Simulation summary

TiPtFeAl [I-4m2] by DFT (PBEsol) (remark: another spin order may be lower) → total magnetic moment per formula unit 1.00 μB
Co<sub>4</sub>La<sub>8</sub>Sr [I4/m] by r2SCAN meta-GGA → total magnetic moment per formula unit 0.00 μB
K2ReF6 [P-3m1] by DFT (PBE) → total magnetic moment per formula unit 0.00 μB
La2SiB7 [Cmmm] by r2SCAN meta-GGA → total magnetic moment per formula unit 0.00 μB
TaNS [P2<sub>1</sub>3] by HSE06 hybrid DFT → total magnetic moment per formula unit 0.00 μB
CaAl9Bi2Sb7Te [R3m] by r²SCANh → total magnetic moment per formula unit 0.00 μB
Zr4W3Re5 [R-3m] by DFT (PBEsol) → total magnetic moment per formula unit 0.00 μB
MoO<sub>3</sub> (molybdenum trioxide) [Cc] by r2SCAN meta-GGA → total magnetic moment per formula unit 0.00 μB
NiPtCoMn [Pmmm] by HSE06 hybrid DFT (remark: another spin order may be lower) → total magnetic moment per formula unit 7.54 μB
NaSr5GeSe5 [P-42m] by r2SCAN meta-GGA → total magnetic moment per formula unit 0.00 μB
Co3O2F4 [P21] by r2SCAN meta-GGA → total magnetic moment per formula unit 0.00 μB
RuReLaSi<sub>2</sub> [I-4m2] by r2SCAN meta-GGA → total magnetic moment per formula unit 0.00 μB
PtBa [P6<sub>3</sub>/mmc] by DFT (PBEsol) → total magnetic moment per formula unit 0.00 μB
Rb2MnPu2Se6 [C2/m] by r²SCAN+rVV10 → total magnetic moment per formula unit 13.00 μB
LaAgCdP2 [P3m1] by r2SCAN meta-GGA → total magnetic moment per formula unit 0.00 μB
GaLa<sub>2</sub>Ge<sub>2</sub> [C2/m] by r2SCAN meta-GGA → total magnetic moment per formula unit 0.00 μB